DFT results

monoclinic NbPuRbO6 (C2, No. 5) by r2SCAN+U => volume magnetization μ_0M 0.13 T
orthorhombic Pu2AgCsS4 (Cmcm, No. 63) by r2SCAN+rVV10 => volume magnetization μ_0M 0.55 T
trigonal NbRuRhO6 (P-31c, No. 163) by DFT (r2SCAN) => volume magnetization μ_0M 0.24 T, spin polarization at the Fermi level -100 %
cubic nickel orthotitanate (Fd-3m, No. 227) by r2SCAN+U => volume magnetization μ_0M 0.64 T
orthorhombic IrCoSi (Pnma, No. 62) by DFT (r2SCAN) => volume magnetization μ_0M 0.44 T, spin polarization at the Fermi level -22 %
orthorhombic NpIn2SrF8 (Pmmm, No. 47) by r2SCAN+U => volume magnetization μ_0M 0.16 T
orthorhombic PdLaSr2 (Cmcm, No. 63) by DFT (r2SCAN) => volume magnetization μ_0M 0.048 T, spin polarization at the Fermi level 11 %
cubic Am2Ge2O7 (Fd-3m, No. 227) by DFT (r2SCAN) => volume magnetization μ_0M 1.08 T
Ti2MnSi2 (P4/mbm) by DFT (r2SCAN) => volume magnetization μ_0M 0.34 T, spin polarization at the Fermi level 13 %
triclinic C20H32Cl2MnN4O12 (P-1, No. 2) by r2SCAN+rVV10 => volume magnetization μ_0M 0.089 T
CsTi3Si2O(PO4)6 (C2/c) by r2SCAN+U => volume magnetization μ_0M 0.023 T
orthorhombic FeCrTi (Amm2, No. 38) by DFT (r2SCAN) => volume magnetization μ_0M 0.42 T, spin polarization at the Fermi level 24 %
rhombohedral InCe3Rb3S8 (R-3m, No. 166) by r2SCAN+rVV10 => volume magnetization μ_0M 0.017 T, spin polarization at the Fermi level 33 %
monoclinic CeNa2SbTe4 (P2/m, No. 10) by r2SCAN+rVV10 => volume magnetization μ_0M 0.045 T
triclinic CoOs(NH3)6(SCN)6 (P-1, No. 2) by r2SCAN+rVV10 => volume magnetization μ_0M 0.023 T
triclinic Sn2CeNaCl8 (P-1, No. 2) by r2SCAN+U => volume magnetization μ_0M 0.032 T